First-principles data

At the r2SCAN+rVV10 level, trigonal Ge2Sb2Te5 shows a density of 6.34 g cm⁻³ and a cohesive energy E_c of 3.00 eV/atom. As measured, Ge2Sb2Te5 (P-3m1) has a density of 6.35 g/cm³ (trigonal, single crystal, X-ray density).

According to r2SCAN+U, monoclinic HfMnO4 (#13) has a density of 8.03 g cm⁻³ and an energy above the convex hull of competing phases of 50 meV per atom.

At the PBE level, monoclinic Ba2Bi2O5 (#11) shows a density of 6.37 g cm⁻³, an energy above the convex hull of competing phases of -56 meV per atom and a cohesive energy E_c of 4.65 eV/atom.

According to r2SCAN, tetragonal CuNaS2Tl2 (#115) has a density of 6.73 g cm⁻³ and a cohesive energy E_c of 2.99 eV/atom.

According to PBE, orthorhombic In2NiTb (#63) has a density of 8.78 g cm⁻³, an energy above the convex hull of competing phases of -2 meV per atom and a density of states at the Fermi energy of 0.49 per eV per atom.

According to r2SCAN, tetragonal Ga9Gd2Ir2Ru3 (#139) has a density of 10.57 g cm⁻³, a cohesive energy E_c of 4.74 eV/atom and a density of states at the Fermi energy of 0.25 per eV per atom.

At the r2SCAN+rVV10 level, tetragonal AtErO (#129) shows a density of 9.04 g cm⁻³ and an energy above the convex hull of competing phases of -124 meV per atom.

At the r2SCAN+rVV10 level, PdInGaTe4 (I-4) shows a density of 6.20 g cm⁻³, an energy above the convex hull of competing phases of 49 meV per atom and a cohesive energy E_c of 3.24 eV/atom.

At the r2SCAN level, triclinic ordered PbInI0.5Br2.5 (#1) shows a density of 4.90 g cm⁻³ and a cohesive energy E_c of 2.71 eV/atom.

At the r2SCAN+rVV10 level, monoclinic AsF8Pb (#12) shows a density of 4.87 g cm⁻³, an energy above the convex hull of competing phases of 26 meV per atom and a cohesive energy E_c of 3.62 eV/atom.

At the PBE level, allabogdanite (Fe2P) (#62) shows a density of 7.29 g cm⁻³, an energy above the convex hull of competing phases of -28 meV per atom, a cohesive energy E_c of 4.91 eV/atom and a density of states at the Fermi energy of 1.06 per eV per atom. Experiment gives it a density of 6.86 g/cm³ (allabogdanite).

According to r2SCAN, MgZn(SeCN)4 (P-1) has a density of 2.93 g cm⁻³, an energy above the convex hull of competing phases of 360 meV per atom and a cohesive energy E_c of 4.47 eV/atom.

At the r2SCAN+U level, monoclinic BrClCr (#15) shows a density of 3.55 g cm⁻³.

At the PBE level, Mg2TiMnO6 (P4/mmm) (remark: not the ground state) shows a density of 3.818 g cm⁻³, an average nearest-neighbor distance of 2.006 Å, a unit-cell edge length a of 3.780 Å, a unit-cell edge length c of 7.532 Å and a mean distance between the magnesium site and the 12 closest atoms of 2.671 Å.

At the PBEsol level, tetragonal NSnSr (#129) shows a density of 5.91 g cm⁻³ and a density of states at the Fermi energy of 0.20 per eV per atom.

According to r2SCAN, hexagonal Co5Lu (#191) has a density of 9.68 g cm⁻³, a cohesive energy E_c of 4.76 eV/atom and a density of states at the Fermi energy of 0.86 per eV per atom.

According to r2SCAN+rVV10, cubic Co3Pa3Sb4 (#220) has a density of 11.27 g cm⁻³, an energy above the convex hull of competing phases of -192 meV per atom and a cohesive energy E_c of 5.36 eV/atom.

At the r2SCAN level, Mg2Au2Al (I4mm) shows a density of 8.94 g cm⁻³, an energy above the convex hull of competing phases of 105 meV per atom, a cohesive energy E_c of 3.22 eV/atom and a density of states at the Fermi energy of 0.23 per eV per atom.

According to r2SCAN+U, cubic FeNiO6Sr2 (#225) has a density of 5.72 g cm⁻³, an energy above the convex hull of competing phases of 61 meV per atom and a density of states at the Fermi energy of 0.35 per eV per atom.

At the r2SCAN level, monoclinic AlTi (#10) shows a density of 3.849 g cm⁻³, an average nearest-neighbor distance of 2.713 Å, a unit-cell edge length a of 4.566 Å, a cell parameter along the b axis of 3.096 Å, a unit-cell edge length c of 7.152 Å and a conventional unit-cell parameter β of 106.6 degrees. As measured, AlTi (P4/mmm) has a density of 3.9 g/cm³.

At the r2SCAN level, hexagonal Bi4Mn4Ni (#194) shows a density of 9.34 g cm⁻³, an energy above the convex hull of competing phases of 116 meV per atom, a cohesive energy E_c of 2.95 eV/atom and a density of states at the Fermi energy of 0.52 per eV per atom.

At the r2SCAN+rVV10 level, K2BaI4 (Cc) shows a density of 4.17 g cm⁻³, an energy above the convex hull of competing phases of 3 meV per atom and a cohesive energy E_c of 3.27 eV/atom. As measured, K2BaI4 (I-43d) has a density of 4.12 g/cm³ (Eu-doped).

According to r2SCAN, orthorhombic LaO3Ti has a density of 6.27 g cm⁻³, an energy above the convex hull of competing phases of -18 meV per atom, a cohesive energy E_c of 6.95 eV/atom and a density of states at the Fermi energy of 0.09 per eV per atom.

According to r2SCAN, hexagonal GeNa2Pd (#194) has a density of 4.31 g cm⁻³, a cohesive energy E_c of 2.77 eV/atom and a density of states at the Fermi energy of 0.65 per eV per atom.

According to r2SCAN, orthorhombic CoGa2Mg (#63) has a density of 6.09 g cm⁻³, an energy above the convex hull of competing phases of 74 meV per atom, a cohesive energy E_c of 3.17 eV/atom and a density of states at the Fermi energy of 0.52 per eV per atom.

According to r2SCAN, rhombohedral AgGa (#166) has a density of 8.65 g cm⁻³, a cohesive energy E_c of 2.81 eV/atom and a density of states at the Fermi energy of 0.331 per eV per atom.

According to r2SCAN+rVV10, tetragonal Br4F7Mg2Rb3 (#139) has a density of 3.89 g cm⁻³ and a cohesive energy E_c of 3.75 eV/atom.

At the r2SCAN level, rhombohedral ordered MgHf0.5Ti0.5O3 (#146) shows a density of 5.71 g cm⁻³, an energy above the convex hull of competing phases of 35 meV per atom and a cohesive energy E_c of 6.48 eV/atom.

According to r2SCAN, cubic BeTe (#216) has a density of 5.01 g cm⁻³, an energy above the convex hull of competing phases of -465 meV per atom and a cohesive energy E_c of 3.50 eV/atom. Measurements on BeTe (F-43m) find a density of 5.09 g/cm³ (zincblende, calculated (X-ray) density) and a cohesive energy of 661 kJ/mol (heats of formation).

According to PBE, hexagonal CdSnSr (#189) has a density of 5.91 g cm⁻³, an energy above the convex hull of competing phases of 23 meV per atom, a cohesive energy E_c of 2.36 eV/atom and a density of states at the Fermi energy of 0.21 per eV per atom.

According to r2SCAN, tetragonal InLiSe2 (#112) has a density of 4.43 g cm⁻³, an energy above the convex hull of competing phases of -80 meV per atom and a cohesive energy E_c of 3.31 eV/atom. As measured, InLiSe2 (orthorhombic, Pna21) has a density of 4.47 g/cm³.

According to PBEsol, cubic CTi3Zn (#221) has a density of 5.25 g cm⁻³ and a density of states at the Fermi energy of 0.61 per eV per atom.